{"formula": "dzharkenite (iron diselenide)", "case": "holes", "xc": "r²SCAN + SOC", "remark": "The undoped crystal's own electrons and holes change the coefficient by 10 μV/K or more up to 10¹⁸ per cm³ at 300 K, up to 10²⁰ at 600 K and up to 10²¹ at 900 K, and the second set's often at heavier doping and lower temperature too. Those values, of which some even have their sign reversed, hang on the gap, and on giving electrons and holes the same relaxation time. r2SCAN usually makes a gap too narrow. HSE06 gives these bands a gap of 1.55 eV; The holes are so heavy that they may hop rather than move in bands, which the calculation assumes", "absolute Seebeck coefficient S(T = 900 K) at doping level N = 1e+18 cm⁻³ [μV/K]": -204, "absolute Seebeck coefficient S(T = 900 K) at doping level N = 1e+19 cm⁻³ [μV/K]": -206, "absolute Seebeck coefficient S(T = 900 K) at doping level N = 1e+20 cm⁻³ [μV/K]": -93, "absolute Seebeck coefficient S(T = 900 K) at doping level N = 1e+21 cm⁻³ [μV/K]": 332}
{"formula": "SrInBi2", "sg": "P4/mmm", "xc": "hybrid DFT (HSE06)", "calculated band gap [eV]": 0.00}
{"formula": "Ag2InBSe4", "sg": "I-4", "case": "at 300 K", "xc": "DFT (r2SCAN)", "κ_L ∥ a (within one 100 nm grain) [W/(m K)]": 0.53, "b-axis κ_ph within one 100 nm crystallite [W/(m K)]": 0.53, "lattice contribution to the thermal conductivity along c within one grain of size 100 nm [W/(m K)]": 0.42}
{"formula": "Ti6O", "sg": "P-31m", "case": "at 300 K", "xc": "DFT (r2SCAN)", "wavenumber below which modes carry 50% of the heat in a polycrystal with 100 nm grains [cm⁻¹]": 145, "wavenumber below which modes carry 90% of the heat in a polycrystal with 100 nm grains [cm⁻¹]": 215}